GFN1-xTB (tight binding) run on WS3 in #221 finished: cell volume V = 101.8 Å³, number of formula units Z = 1